DFT results

Compound  Symmetry  System  experiment  Theory  Remark  Result
amorphous zirconia with a Re3Bi metal gate  -  -  -  r²SCAN with HSE06 band edges  a learned potential made the glass; doubtful  Schottky barrier height for holes 3.48 eV
triiron silicide (Fe3Si)  Fm-3m, cubic  -1.6% strain applied along the [001] axis  -  HISS  doubtful  lowest zone-centre optic mode frequency (negative when imaginary) 73.06 1/cm
2H-CuAlO2  P63/mmc  (10-10) surface  -  r²SCAN+U  -  surface ionization potential 5.34 eV
β-(Al0.125Ga0.875)2O3–β-AlIn0.5Ga0.5O3 heterointerface on β-Ga2O3(001)  -  -  -  a dielectric-dependent hybrid with spin–orbit coupling  -  ΔEc (β-AlIn0.5Ga0.5O3 relative to β-(Al0.125Ga0.875)2O3) -0.025 eV; theoretical energy gap of β-(Al0.125Ga0.875)2O3 5.231 eV; theoretical energy gap of β-AlIn0.5Ga0.5O3 5.142 eV
Cd3Zn3S2Se4  P3m1, trigonal  +1.6% strain applied along the [1-100] axis  -  PET-OMat-S (machine-learned potential)  -  lowest zone-centre optic mode frequency (negative when imaginary) 25.70 1/cm
ZrNb2Al4  I4/mmm, tetragonal  -  -  DFT (PBEsol)  -  DOS near EF (about ±0.2 eV) 0.320 states/eV per atom
SnHg2ZnTe4  P-4m2, tetragonal  -  -  DFT (PBEsol)  -  volume per atom 35.0 Å³/atom
copper germanium telluride (Cu2GeTe3)  Imm2, orthorhombic  -  Cu2GeTe3 (phase not stated): resistivity = 256.4 μΩ cm (298 K, conductivity, metallic), resistivity = 256.4 μΩ cm (298 K, conductivity, metallic compound)  PBEsol with spin–orbit coupling  -  ρa(300 K) 58 μΩ-cm; resistivity ρb at room temperature 87 μΩ-cm; resistivity ρc at room temperature 88 μΩ-cm
zinc sulfide (ZnS)  R3m, rhombohedral  in the unit cell of ZnSe  unstrained ZnS (zinc-blende, F-43m): band gap = 3.67 eV (298 K, direct, optical absorption)  EV93  -  theoretical lowest direct bandgap 2.135 eV
amorphous Si40N40O20  -  Sb at the Si position, ⟨…⟩ over sites  -  DFT (r2SCAN)  the same calculation in HSE06 failed its lab check in oxides; a learned potential made the glass  (0/+) level relative to the valence band maximum 0.63 eV; (-/0) level relative to the valence band maximum 1.10 eV; (-/+) level relative to the valence band maximum 0.87 eV
SrMgGa  C2/m, monoclinic  -  -  DFT (r2SCAN)  -  nearest-neighbour Ga–Ga distance 2.64 angstrom; closest Mg–Ga contact distance 2.84 angstrom; closest Sr–Ga contact distance 3.36 angstrom
UTi2O6  C2/m  -  -  r²SCAN+U  -  hole mass 30° off the ab-plane normal 10 m0; b-axis hole mass mh,b 10 m0; hole effective mass at 30° from the a axis 21 m0
ethylenediammonium tetrachlorocadmate (C2H10CdCl4N2)  P21/c, monoclinic  (100) facet, outermost layer a half layer of Cd, subsurface Cl, from the bulk band edges  -  hybrid DFT (HSE06)  -  surface ionization potential 8.11 eV
Mn3N  Amm2, orthorhombic  neutral vacant N site, under nitrogen-rich conditions  -  DFT (r2SCAN)  -  formation energy E_f 1.35 eV
Au4Sn5Bi  Immm, orthorhombic  -  -  DFT (r2SCAN)  -  Au 5d contribution to N(EF) in states per eV per Au atom 0.098; Sn 5s contribution to N(EF) in states per eV per Sn atom 0.084; Sn 5p contribution to N(EF) in states per eV per Sn atom 0.45; Bi 6s contribution to N(EF) in states per eV per Bi atom 0.020; Bi 6p contribution to N(EF) in states per eV per Bi atom 1.08
dibarium silicide (Ba2Si)  Pnma, orthorhombic  (101) facet, outermost layer Ba, subsurface Si, from the bulk band edges  -  DFT (r2SCAN)  -  conduction band minimum below the vacuum level 2.09 eV